First-principles data

crystal, space group, method, unit cell volume (Z = 2) [Å³], volume per atom [Å³]
PdRb2Se2, Immm, PET-OMat-S (machine-learned potential), 305.1, 30.51